DFT results

CaZrSb (space group P4/nmm) by DFT-r2SCAN → volume of the unit cell (Z = 2) 160.6 Å³, volume per atom 26.76 Å³
Kr (space group Im-3m) by MACE-MPA-0+D3(BJ) (machine-learned potential) → volume of the unit cell (2 atoms) 92.95 Å³
C3 Ge2 Si4 Sn1 (space group P3m1) by GFN1-xTB (tight binding) → volume of the unit cell (Z = 1) 149.0 Å³
Ag1 Fe2 Na1 S4 (space group I4̄) by DFT-r2SCAN → volume of the unit cell 347.0 Å³, number of atoms in the cell 16
Cs2 Pd3 Se4 (space group Fmmm) by DFT-HSE06 → volume of the unit cell 1088 Å³, number of atoms in the cell 36
Fe1 Ni2 (space group P6̄m2) by EAM (force field) → volume of the unit cell (6 atoms) 67.16 Å³, volume per atom 11.19 Å³
Ge1 O4 Si1 (space group Pc) by DFT-PBEsol → volume of the unit cell (12 atoms) 183.9 Å³
antifluorite K₂Te by DFT-r2SCAN → volume of the unit cell 547.2 Å³, number of atoms in the cell 12
Ir1 S8 Ti3 (space group R3̄m) by r2SCAN+rVV10 → volume of the unit cell (hexagonal axes, 36 atoms) 695.5 Å³, volume per atom 19.32 Å³
CaTaNb2O8 (space group Cm) by MACE-MPA-0 (machine-learned potential) → volume of the unit cell (Z = 2) 357.6 Å³, volume per atom 14.90 Å³
P4 Sr3 Zn2 (space group C2/m) by GAM → volume of the unit cell 422.1 Å³, number of formula units Z 2, volume per atom 23.45 Å³
B2 AlPt by MACE-MPA-0 (machine-learned potential) → volume of the unit cell 29.16 Å³, number of atoms in the cell 2
Ge10 Si3 Sn3 (space group Imm2) by DFT-PBE → volume of the unit cell 811.9 Å³, number of formula units Z 2
CuIrNi2Al4 (space group Pmm2) by AM05 → volume of the unit cell 99.72 Å³, number of atoms in the cell 8
As2 Hf1 Ti3 (space group Pmn2₁) by DFT-r2SCAN → volume of the unit cell 199.8 Å³, number of formula units Z 2
KNa2Pb3Mg3In3Se12 (space group Imma) by DFT-r2SCAN → volume of the unit cell 2383 Å³, number of atoms in the cell 96, volume per atom 24.82 Å³